Simulation summary

crystal  space group  case  method  a-axis κ_ph within one 100 nm crystallite [W m-1 K-1]  lattice contribution to the thermal conductivity along b within one grain of size 100 nm [W m-1 K-1]  phonon thermal conductivity in the c direction inside one 100 nm grain [W m-1 K-1]
FeIn2O8Te  Cmmm  at 300 K  r2SCAN+U  9.5  6.5  8.8
CrMg2N3  Cmc21  at 300 K  r2SCAN  12  14  18
α-magnesium hydride  P42/mnm  at 600 K  r2SCAN  9.9  9.9  15
AgCe3GeS7  P63  at 300 K  r2SCAN  0.98  0.98  2.1
groutite (manganese oxyhydroxide)  -  at 600 K  r2SCAN+U  2.5  16  3.8
SrRuVO6  P3  at 300 K  r2SCAN  3.9  3.9  2.2
MgO8S2Sr  R-3  at 300 K  r2SCAN  2.1  2.1  1.3
AsMgPSn  I212121  at 300 K  r2SCAN+rVV10  5.1  5.0  4.8
B5CdEuO10  P21/c  at 600 K  r2SCAN  1.8  1.8  1.4
LaNbO4  I41/a  at 600 K  r2SCAN  1.9  1.9  1.6
AgO4Se  C2/c  at 300 K  r2SCAN  2.9  0.91  2.9
GdLa15O24  C2  at 600 K  r2SCAN  2.3  2.4  2.4